orthorhombic HfONH (space group Pnma, orthorhombic) by HSE => computed min. direct gap 4.47 eV